First-principles data

Within DFT (r2SCAN), Pd9TeV2 in P4/mmm is found to have a mean Bader charge (V) of 1.29 e, a mean Bader charge (Pd) of -0.31 e and a mean Bader charge (Te) of 0.21 e.

C8H16O4 in I4 was studied in r2SCAN+rVV10, where its field gradient Vzz (O) equals 17.1 ×10²¹ V/m², its field gradient's asymmetry (O) equals 0.87, its quadrupole coupling size (O) equals 10.6 MHz and its highest NQR line (O) equals 2.86 MHz.

Ga8SeS7 in Cm was studied in BLYP+D3(BJ) (remark: doubtful: it includes the strain energy of another functional's geometry), where its energy of mixing from GaSe and GaS in the P-6m2 structure equals 4.648 meV/atom.

BaMn3O24Sr7Ti5 in Cm was studied in r2SCAN+U, where its field gradient Vzz (Ba) equals 0.45 ×10²¹ V/m², its field gradient's asymmetry (Ba) equals 0.87, its quadrupole coupling size (Ba) equals 2.58 MHz and its highest NQR line (Ba) equals 1.44 MHz.

Within r2SCAN with HSE06 band edges, N on Se's site in defect chalcopyrite ZnGa2Se4 in I-4 (remark: further charges may be stable) is found to have a zero phonon line (electron capture at charge 0) of 1.66 eV, a relaxation energy (electron capture at charge 0) of 0.40 eV, a mean phonon energy (electron capture at charge 0) of 31 meV, a lower bound on the Huang Rhys factor (electron capture at charge 0) of 13.0, a classical barrier to nonradiative capture (electron capture at charge 0) of 1.00 eV and an emission peak if radiative (electron capture at charge 0) of 1.27 eV.

Within r2SCAN + spin-orbit coupling, BiAsSe3 in P21/m (remark: The undoped crystal's own electrons and holes change the coefficient by 10 μV/K or more up to 10¹⁸ per cm³ at 300 K, up to 10¹⁹ at 600 K and up to 10²⁰ at 900 K, and the second set's often at heavier doping and lower temperature too. Those values hang on the gap, and on giving electrons and holes the same relaxation time. r2SCAN usually makes a gap too narrow. HSE06 gives these bands a gap of 0.30 eV) is found to have a undoped Seebeck coefficient (best conducting, 300 K) of -70 μV/K, a undoped Seebeck coefficient (second, 300 K) of 207 μV/K, a undoped Seebeck coefficient (second, 600 K) of 151 μV/K and a undoped Seebeck coefficient (second, 900 K) of 67 μV/K.

Within DFT (r2SCAN), HfZnZr in Fmmm is found to have an elastic constant (C11) of 161 GPa, an elastic constant (C12) of 85.4 GPa, an elastic constant (C13) of 85.9 GPa, an elastic constant (C22) of 183 GPa, an elastic constant (C23) of 56.7 GPa and an elastic constant (C33) of 199 GPa.

Mg2MnAu8 in C2/m was studied in DFT (r2SCAN), where its states at the Fermi level per eV per atom of its element (Mn 3d) equals 0.24 and its states at the Fermi level per eV per atom of its element (Au 5d) equals 0.060.